DFT results

Tl$_{2}$KRbO$_{2}$ in Cm
functional: r²SCAN
per-axis rms displacement of Rb atoms from equilibrium at 298 K: 0.138 Å
per-axis rms displacement of K atoms from equilibrium at 298 K: 0.148 Å
per-axis rms displacement of Tl atoms from equilibrium at 298 K: 0.129 Å
per-axis rms displacement of O atoms from equilibrium at 298 K: 0.136 Å

Ba$_{2}$ZnScB$_{3}$O$_{9}$ in P-1
functional: r²SCAN
per-axis rms displacement of Ba atoms from equilibrium at 298 K: 0.089 Å
per-axis rms displacement of Zn atoms from equilibrium at 298 K: 0.094 Å
per-axis rms displacement of Sc atoms from equilibrium at 298 K: 0.073 Å
per-axis rms displacement of B atoms from equilibrium at 298 K: 0.081 Å
per-axis rms displacement of O atoms from equilibrium at 298 K: 0.097 Å